non-crystalline Al$_2$HfO$_5$, Co$_{Hf}$ by hybrid DFT (HSE06) (remark: this method failed its lab check; a learned potential made the glass; often metastable) -> standard deviation over sites of the -2/-3 transition level above the valence band edge 0.20 eV